DFT results

r2SCAN+U run on CuTa2O6 [P-1] finished: mean Bader atomic volume of copper = 10.6 Å³, mean Bader atomic volume of tantalum = 9.6 Å³, mean Bader atomic volume of oxygen = 13.7 Å³
HSE06+SOC run on SrSnS2 [Cm], conduction electrons finished: S (900 K, doping 1e+18 cm⁻³) = -489 uV/K, S (900 K, doping 1e+19 cm⁻³) = -335 uV/K, S (900 K, doping 1e+20 cm⁻³) = -157 uV/K
r²SCAN run on Sc5Ru6Sn [Cmmm] finished: 5p orbital population per Sn atom (occupied states) = 2.7, occupied Sn 5p band center relative to the Fermi level = -3.57 eV
r²SCAN run on monazite-type CaSO4 [P21/c], at 600 K finished: κ_lat = 1.3 W m-1 K-1, phonon thermal conductivity of the isotopically pure crystal = 1.3 W m-1 K-1, phonon thermal conductivity κ_ph in grains of size 100 nm = 1.3 W m-1 K-1, phonon thermal diffusivity D_ph = 0.43 mm²/s, ρc_v = 3.00 MJ/(m³ K), specific-heat-weighted anharmonic phonon linewidth in percent of frequency = 6.8
r2SCAN+rVV10 run on AgCmSe2 [P-421m] finished: conduction-band effective mass = 0.33 m₀
r²SCAN run on Pd4B [C2/c] finished: resistivity–mean free path product along the worst axis = 14.7 ×10⁻¹⁶ Ω m²
r2SCAN+rVV10 with HSE06 band edges run on cubic GeTe(111)/rhombohedral UO2F2(0001) finished: valence band offset ΔE_v (positive if lower in the substrate) = 3.75 eV, conduction band offset ΔE_c (positive if lower in the substrate) = -0.28 eV
r²SCAN run on Y2Ge3 [P4/mbm] finished: density of states at the Fermi energy = 0.33 per eV per atom
r²SCAN run on FePdAu [I4mm] finished: 3d orbital population per Fe atom (occupied states) = 6.5, occupied Fe 3d band center relative to the Fermi level = -3.38 eV, 4d orbital population per Pd atom (occupied states) = 9.4, occupied Pd 4d band center relative to the Fermi level = -3.02 eV, 5d orbital population per Au atom (occupied states) = 9.7, occupied Au 5d band center relative to the Fermi level = -4.89 eV
r²SCAN run on HfNb2Fe6Sn3 [Immm] finished: average volume per atom = 15.1 Å³ per atom
PET-MAD-S 1.6 (machine-learned potential) run on Ti2CSi [Imm2] (remark: without LO-TO splitting) finished: highest phonon wavenumber at q = 0 (without LO–TO splitting) = 650 cm⁻¹
MACE-MPA-0 (machine-learned potential) run on Ba2AgCuAs2 [P-6m2] finished: lowest q = 0 optical phonon frequency ν_opt (minus sign if imaginary) = 65.99 cm⁻¹
r²SCAN run on ordered CuGa1.5Al0.5 [P-4m2] finished: ΔE_f = -0.13 eV atom⁻¹
SevenNet-l3i5 (machine-learned potential) run on SnGeP2 [I-42d] (remark: doubtful: it relaxed to a cell whose proportions differ from the given one's by over 8%) finished: lowest q = 0 optical phonon frequency ν_opt (minus sign if imaginary) = -28.73 cm⁻¹
HSE run on BaRaPd2O6 [P3m1] (remark: without LO-TO splitting) finished: highest phonon wavenumber at q = 0 (without LO–TO splitting) = 630 cm⁻¹
r²SCAN run on BiAsO3 [P21/c] finished: conduction-band effective mass at 17° from the a axis = 0.44 m₀, electron effective mass at 17° from the normal to the ab plane = 1.1 m₀, electron effective mass along [010] = 4.4 m₀
r2SCAN+rVV10 run on SnS [P-1] finished: elastic constant C45 = -1.1 GPa, elastic constant C46 = 1.0 GPa, elastic constant C56 = 1.5 GPa
r²SCAN run on Ca2Ni2In [Immm] finished: imaginary part of the interband dielectric function at 0.5 eV = 41, imaginary part of the interband dielectric function at 0.75 eV = 22, imaginary part of the interband dielectric function at 1 eV = 23, imaginary part of the interband dielectric function at 1.25 eV = 18, imaginary part of the interband dielectric function at 1.5 eV = 17, imaginary part of the interband dielectric function at 2 eV = 16
r²SCAN run on Cu3GeO2(PO4)2 [P21/m], at 600 K finished: ρc_v = 3.24 MJ/(m³ K)
r2SCAN+rVV10 run on orthorhombic perovskite NaMgF3(001) on top of rhombohedral Sr3P2O8(01-12) finished: work of interfacial separation = 1.06 J/m², shortest distance across the interface = 2.08 Å, potential step due to the interface dipole = 1.23 eV
r²SCAN run on AgGeS2 [Pmn21] finished: average Bader charge of Ag = 0.45 e, average Bader charge of Ge = 1.08 e, average Bader charge of S = -0.76 e
r²SCAN run on TiTaP2 [P-3m1] finished: compression modulus = 165 GPa
GGA-PBEsol run on ScCoAlGa [Cmc21] finished: mass per unit volume = 5.478 g/cm3, ⟨d_NN⟩ = 2.454 Å, lattice parameter a = 3.931 Å, unit-cell edge length b = 9.239 Å, c = 6.697 Å, mean Sc-site bond distance (CN = 13) = 2.935 Å
r²SCAN run on Rb4B9Se9 [P-1] finished: shortest B–B bond length = 1.76 Å, B–Se nearest-neighbor distance = 1.90 Å, Rb–Se nearest-neighbor distance = 3.45 Å
GGA-PBEsol run on AgCdCl3 [C2/m] finished: ε_∞ (isotropic average) = 3.988, directionally averaged long-wavelength refractive index = 1.997
HSE run on BaSO4 [Pnma], Cl at the O position (ClO), site 4c at 0.19 0.25 0.55 finished: trap level E_t − E_v (+1/-1) = 3.49 eV, trap depth E_c − E_t (+1/-1) = 4.63 eV
revTPSS run on ZrWO4 [I41/amd], Nb substituting for Zr, 1 in 4 (remark: doubtful: it includes the strain energy of another functional's geometry) finished: energy of substitution = 3.20 eV
HISS run on Ag2HgSnS4 [I-42m], +1% uniaxial strain along [001] finished: average volume per atom = 24.6 Å³ per atom
PET-OMAD-S (machine-learned potential) run on ZrCu2Ga [Fm-3m] finished: lowest q = 0 optical phonon frequency ν_opt (minus sign if imaginary) = 134.5 cm⁻¹
HSE run on CuBSSe [Cc] finished: strong-absorption edge at α = 10 × 10⁴ cm⁻¹ = 3.850 eV, reflectance R at λ = 589 nm = 21.89 %, real refractive index (589 nm) = 2.758, extinction coefficient κ (λ = 589 nm) = 0.000, real refractive index (193 nm) = 2.349, extinction coefficient κ (λ = 193 nm) = 1.793
GGA-PBEsol run on Ba2ZnAsSb [Cmc21] finished: mass per unit volume = 5.528 g/cm3, ⟨d_NN⟩ = 2.900 Å, lattice parameter a = 4.568 Å, unit-cell edge length b = 17.00 Å, c = 8.304 Å, mean bond length at the Zn site for 4-fold coordination = 2.783 Å
HSE run on ordered NaSe0.5S0.5 [P63mc] finished: ΔE_f = -0.92 eV atom⁻¹